Simulation summary

Within HSE06 + SOC, electrons in K2NaGaP2 in Ibam is found to have a maximum power factor per unit relaxation time (PF/τ) at 300 K of 21 ×10¹⁰ W/(m K² s), a maximum power factor per unit relaxation time (PF/τ) at 600 K of 49 ×10¹⁰ W/(m K² s) and a maximum power factor per unit relaxation time (PF/τ) at 900 K of 68 ×10¹⁰ W/(m K² s).
Within HSE06 + SOC, holes in TiGeO4 in I-4m2 is found to have a maximum power factor per unit relaxation time (PF/τ) at 300 K of 8.3 ×10¹⁰ W/(m K² s), a maximum power factor per unit relaxation time (PF/τ) at 600 K of 27 ×10¹⁰ W/(m K² s) and a maximum power factor per unit relaxation time (PF/τ) at 900 K of 45 ×10¹⁰ W/(m K² s).
Within r2SCAN + SOC, holes in MgZn2TeO6 in C2/c is found to have a maximum power factor per unit relaxation time (PF/τ) at 300 K of 21 ×10¹⁰ W/(m K² s), a maximum power factor per unit relaxation time (PF/τ) at 600 K of 26 ×10¹⁰ W/(m K² s) and a maximum power factor per unit relaxation time (PF/τ) at 900 K of 27 ×10¹⁰ W/(m K² s).
Positive charge carriers (holes) in Cu$_{2}$HgSnTeS$_{3}$ in Cm, no. 8 was studied in r2SCAN + SOC (remark: The undoped crystal's own electrons and holes change the coefficient by 10 μV/K or more up to 10¹⁹ per cm³ at 300 K, up to 10²⁰ at 600 K and up to 10²⁰ at 900 K, and the second set's often at heavier doping and lower temperature too. Those values, of which some even have their sign reversed, hang on the gap, and on giving electrons and holes the same relaxation time. r2SCAN usually makes a gap too narrow. HSE06 gives these bands a gap of 0.51 eV), where its maximum power factor per unit relaxation time (PF/τ) at 300 K equals 14 ×10¹⁰ W/(m K² s), its maximum power factor per unit relaxation time (PF/τ) at 600 K equals 39 ×10¹⁰ W/(m K² s) and its maximum power factor per unit relaxation time (PF/τ) at 900 K equals 59 ×10¹⁰ W/(m K² s).
Free carriers (electrons) in Mg$_{2}$InSbO$_{6}$ in R3, no. 146 was studied in HSE06 + SOC, where its maximum power factor per unit relaxation time (PF/τ) at 300 K equals 2.4 ×10¹⁰ W/(m K² s), its maximum power factor per unit relaxation time (PF/τ) at 600 K equals 6.6 ×10¹⁰ W/(m K² s) and its maximum power factor per unit relaxation time (PF/τ) at 900 K equals 12 ×10¹⁰ W/(m K² s).
Positive charge carriers (holes) in C$_{16}$H$_{20}$FeN$_{14}$S$_{2}$ in P-1, no. 2 was studied in r2SCAN + SOC (remark: The holes are so heavy that they may hop rather than move in bands, which the calculation assumes), where its maximum power factor per unit relaxation time (PF/τ) at 300 K equals 0.090 ×10¹⁰ W/(m K² s), its maximum power factor per unit relaxation time (PF/τ) at 600 K equals 0.086 ×10¹⁰ W/(m K² s) and its maximum power factor per unit relaxation time (PF/τ) at 900 K equals 0.091 ×10¹⁰ W/(m K² s).
Holes in Ruddlesden-Popper Ba2ZrO4 in I4/mmm was studied in r2SCAN + SOC, where its maximum power factor per unit relaxation time (PF/τ) at 300 K equals 24 ×10¹⁰ W/(m K² s), its maximum power factor per unit relaxation time (PF/τ) at 600 K equals 40 ×10¹⁰ W/(m K² s) and its maximum power factor per unit relaxation time (PF/τ) at 900 K equals 44 ×10¹⁰ W/(m K² s).
Within r2SCAN + SOC, positive charge carriers (holes) in CaZrTeO$_{6}$ in P-31c, no. 163 (remark: The holes are so heavy that they may hop rather than move in bands, which the calculation assumes) is found to have a maximum power factor per unit relaxation time (PF/τ) at 300 K of 21 ×10¹⁰ W/(m K² s), a maximum power factor per unit relaxation time (PF/τ) at 600 K of 23 ×10¹⁰ W/(m K² s) and a maximum power factor per unit relaxation time (PF/τ) at 900 K of 22 ×10¹⁰ W/(m K² s).
Within r2SCAN + SOC, positive charge carriers (holes) in cubic Zr$_{3}$N$_{4}$ (remark: The undoped crystal's own electrons and holes change the coefficient by 10 μV/K or more up to 10¹⁸ per cm³ at 900 K, and the second set's often at heavier doping and lower temperature too. Those values hang on the gap, and on giving electrons and holes the same relaxation time. r2SCAN usually makes a gap too narrow. HSE06 gives these bands a gap of 1.53 eV) is found to have a maximum power factor per unit relaxation time (PF/τ) at 300 K of 10 ×10¹⁰ W/(m K² s), a maximum power factor per unit relaxation time (PF/τ) at 600 K of 31 ×10¹⁰ W/(m K² s) and a maximum power factor per unit relaxation time (PF/τ) at 900 K of 56 ×10¹⁰ W/(m K² s).
Free carriers (electrons) in LiSrSbS$_{3}$ in P2$_{1}$/c, no. 14 was studied in HSE06 + SOC, where its maximum power factor per unit relaxation time (PF/τ) at 300 K equals 3.7 ×10¹⁰ W/(m K² s), its maximum power factor per unit relaxation time (PF/τ) at 600 K equals 9.9 ×10¹⁰ W/(m K² s) and its maximum power factor per unit relaxation time (PF/τ) at 900 K equals 17 ×10¹⁰ W/(m K² s).
Free carriers (electrons) in RbDyS$_{2}$ in R-3m, no. 166 was studied in r2SCAN + SOC, where its maximum power factor per unit relaxation time (PF/τ) at 300 K equals 12 ×10¹⁰ W/(m K² s), its maximum power factor per unit relaxation time (PF/τ) at 600 K equals 33 ×10¹⁰ W/(m K² s) and its maximum power factor per unit relaxation time (PF/τ) at 900 K equals 60 ×10¹⁰ W/(m K² s).
Within r2SCAN + SOC, holes in the valence band of ZnInAlF6 in Imma (remark: The holes are so heavy that they may hop rather than move in bands, which the calculation assumes) is found to have a maximum power factor per unit relaxation time (PF/τ) at 300 K of 9.7 ×10¹⁰ W/(m K² s), a maximum power factor per unit relaxation time (PF/τ) at 600 K of 11 ×10¹⁰ W/(m K² s) and a maximum power factor per unit relaxation time (PF/τ) at 900 K of 12 ×10¹⁰ W/(m K² s).
Free carriers (electrons) in Ag$_{2}$SiSe$_{3}$ in P2$_{1}$/c, no. 14 was studied in HSE06 + SOC, where its maximum power factor per unit relaxation time (PF/τ) at 300 K equals 1.7 ×10¹⁰ W/(m K² s), its maximum power factor per unit relaxation time (PF/τ) at 600 K equals 4.6 ×10¹⁰ W/(m K² s) and its maximum power factor per unit relaxation time (PF/τ) at 900 K equals 12 ×10¹⁰ W/(m K² s).
Within HSE06 + SOC, electrons in γ-Si3N4 in Fd-3m is found to have a maximum power factor per unit relaxation time (PF/τ) at 300 K of 7.8 ×10¹⁰ W/(m K² s), a maximum power factor per unit relaxation time (PF/τ) at 600 K of 22 ×10¹⁰ W/(m K² s) and a maximum power factor per unit relaxation time (PF/τ) at 900 K of 40 ×10¹⁰ W/(m K² s).
Within r2SCAN + SOC, free carriers (electrons) in ZnZr(SO$_{4}$)$_{3}$ in R3c, no. 161 (remark: The electrons are so heavy that they may hop rather than move in bands, which the calculation assumes) is found to have a maximum power factor per unit relaxation time (PF/τ) at 300 K of 6.9 ×10¹⁰ W/(m K² s), a maximum power factor per unit relaxation time (PF/τ) at 600 K of 5.8 ×10¹⁰ W/(m K² s) and a maximum power factor per unit relaxation time (PF/τ) at 900 K of 5.1 ×10¹⁰ W/(m K² s).
Positive charge carriers (holes) in CuGa$_{2}$AsSe$_{2}$ in I-4m2, no. 119 was studied in r2SCAN + SOC (remark: The undoped crystal's own electrons and holes change the coefficient by 10 μV/K or more up to 10¹⁸ per cm³ at 300 K, up to 10¹⁹ at 600 K and up to 10²⁰ at 900 K, and the second set's often at heavier doping and lower temperature too. Those values, of which some even have their sign reversed, hang on the gap, and on giving electrons and holes the same relaxation time. r2SCAN usually makes a gap too narrow. HSE06 gives these bands a gap of 0.82 eV), where its max. power factor/τ (Seebeck magnitude ≥ 100 μV/K, T = 300 K) equals 11 ×10¹⁰ W/(m K² s).